| Formula | Space group | Case | Functional | Result |
|---|---|---|---|---|
| K3VO3S | P2_1/m, monoclinic | small electron polaron | DFT (r2SCAN) | self-trapping energy E_ST 0.75 eV; E_c − E_t 1.65 eV; structural distortion energy ΔE_dist 0.90 eV; migration barrier 0.30 eV |
| KTl2In3Cl6 | C2/m | - | r2SCAN+rVV10 | b-axis electron effective mass 0.38 m0; electron m* at 4° relative to the c axis 0.42 m0; electron effective mass m* along a direction tilted 4° from the reciprocal axis a* 0.46 m0 |
| ThCu3Al2 | Cmmm | - | DFT (r2SCAN) | electronic density of states N(E_F) with SO coupling 0.35 per eV per atom |
| CaPdGe | Pnma, orthorhombic | - | DFT (r2SCAN) | ε_2 at 0.5 eV excluding the intraband (Drude) term 73; ε_2 at 0.75 eV excluding the intraband (Drude) term 40; ε_2 at 1 eV excluding the intraband (Drude) term 28; ε_2 at 1.25 eV excluding the intraband (Drude) term 21; ε_2 at 1.5 eV excluding the intraband (Drude) term 13; ε_2 at 2 eV excluding the intraband (Drude) term 6.9 |